Dy₂Te₅O₁₃ (space group P1̄) was studied in r2SCAN+rVV10 (remark: 4f levels left out), where its E above hull equals 7 meV per atom, its ρ equals 6.47 g cm⁻³ and its formation energy with SOC equals -1.913 eV/atom.
C₆H₁₂O₆ (space group P1̄) was studied in r2SCAN+rVV10, where its E above hull equals 187 meV per atom, its atomization energy per atom equals 4.42 eV/atom and its ρ equals 1.66 g cm⁻³.
C₁₅H₁₇N₅O (space group P1̄) was studied in r2SCAN+rVV10, where its E above hull equals 198 meV per atom, its atomization energy per atom equals 4.87 eV/atom and its ρ equals 1.42 g cm⁻³.
Within r2SCAN+rVV10, LiAgSr₂Br₆ (space group R3) is found to have an E above hull of 53 meV per atom, an atomization energy per atom of 3.60 eV/atom and a ρ of 4.20 g cm⁻³.
Ag2Cr2O7 (space group P-1) was studied in r2SCAN, where its E above hull equals 0.0 meV per atom, its atomization energy per atom equals 4.35 eV/atom and its ρ equals 4.75 g cm⁻³. In the lab, it shows a density of 4.74 g/cm³ (triclinic).
In₂GaF₅ (space group I4mm) was studied in r2SCAN+rVV10, where its E above hull equals 122 meV per atom, its atomization energy per atom equals 3.89 eV/atom and its ρ equals 4.33 g cm⁻³.
Within r2SCAN+rVV10, C2H8NO6P (space group P21/c) is found to have an E above hull of 79 meV per atom, an atomization energy per atom of 4.39 eV/atom and a ρ of 1.77 g cm⁻³.
C₁₂H₁₂N₂O₂ (space group C2/c) was studied in r2SCAN+rVV10, where its E above hull equals 303 meV per atom, its atomization energy per atom equals 4.91 eV/atom and its ρ equals 1.49 g cm⁻³.
CsCe(CO₃)₂ (space group C2/c) was studied in r2SCAN+U, where its E above hull equals 0.0 meV per atom and its ρ equals 4.19 g cm⁻³.
AlVO₃ (space group P1) was studied in r2SCAN+U, where its E above hull equals 92 meV per atom and its ρ equals 4.07 g cm⁻³.
Within r2SCAN+rVV10, CsRbB₂Cl₈ (space group P3̄) is found to have an E above hull of 19 meV per atom, an atomization energy per atom of 3.68 eV/atom and a ρ of 2.64 g cm⁻³.
Within r2SCAN+rVV10, CsRbMoS₄ (space group P2₁/m) is found to have an E above hull of 5 meV per atom, an atomization energy per atom of 4.00 eV/atom and a ρ of 3.36 g cm⁻³.
Within r2SCAN+rVV10, Cs₅HgBi₂ (space group C2/c) is found to have an E above hull of 48 meV per atom, an atomization energy per atom of 1.68 eV/atom, a ρ of 5.08 g cm⁻³ and a formation energy with SOC of -0.477 eV/atom.
NaBaLaBr₆ (space group P3̄1c) was studied in r2SCAN+rVV10, where its E above hull equals 87 meV per atom, its atomization energy per atom equals 4.02 eV/atom and its ρ equals 3.87 g cm⁻³.
Ba₄PdN (space group C2/m) was studied in r2SCAN+rVV10, where its E above hull equals 58 meV per atom, its atomization energy per atom equals 3.49 eV/atom and its ρ equals 4.65 g cm⁻³.
AgIn(SeO4)2 (space group C2/m) was studied in r2SCAN, where its E above hull equals 1 meV per atom, its atomization energy per atom equals 3.64 eV/atom and its ρ equals 4.82 g cm⁻³.
Within r2SCAN+U+rVV10, KCoMoCl₆ (space group C2) is found to have an E above hull of 13 meV per atom and a ρ of 2.83 g cm⁻³.
Within r2SCAN+U, Pb₂YNpO₆ (space group P2₁/c) is found to have an E above hull of 80 meV per atom and a ρ of 8.77 g cm⁻³.
Within r2SCAN+rVV10, C₂₃H₃₂O₆ (space group P1) is found to have an E above hull of 134 meV per atom, an atomization energy per atom of 4.70 eV/atom and a ρ of 1.40 g cm⁻³.
KAg₂AsCl₆ (space group R3) was studied in r2SCAN+rVV10, where its E above hull equals 62 meV per atom, its atomization energy per atom equals 2.85 eV/atom and its ρ equals 3.51 g cm⁻³.
Within r2SCAN+rVV10, AuS₂Cl₂ (space group P1̄) is found to have an E above hull of 0.0 meV per atom, an atomization energy per atom of 2.80 eV/atom, a ρ of 4.38 g cm⁻³ and a formation energy with SOC of -0.282 eV/atom.
Within r2SCAN, NaRhO(AsO₄) (space group C2/c) is found to have an E above hull of 28 meV per atom, an atomization energy per atom of 4.30 eV/atom and a ρ of 4.97 g cm⁻³.
Within r2SCAN+rVV10, HgGa2TeSe3 (space group P1) is found to have an E above hull of 16 meV per atom, an atomization energy per atom of 3.01 eV/atom, a ρ of 6.16 g cm⁻³ and a formation energy with SOC of -0.528 eV/atom.
CsYCd₂Br₈ (space group C2/m) was studied in r2SCAN+rVV10, where its E above hull equals 84 meV per atom, its atomization energy per atom equals 3.16 eV/atom and its ρ equals 4.23 g cm⁻³.